Simulation summary

GeSb2Te4 (GST124) (R3m), n-type carriers by HSE06 + spin-orbit coupling → thermoelectric power at 900 K and a carrier density of 1e+18 cm⁻³ 15 uV/K, thermoelectric power at 900 K and a carrier density of 1e+19 cm⁻³ 2 uV/K, thermoelectric power at 900 K and a carrier density of 1e+20 cm⁻³ -85 uV/K, thermoelectric power at 900 K and a carrier density of 1e+21 cm⁻³ -112 uV/K
La3AsS3 (P21/m) by DFT (PBEsol) → calculated density 4.987 g/cc, average distance from each atom to its closest neighbor 2.821 angstrom, lattice constant a 8.047 angstrom, cell parameter along the b axis 4.301 angstrom, cell parameter along the c axis 11.51 angstrom, interaxial angle β in the conventional cell 100.8 °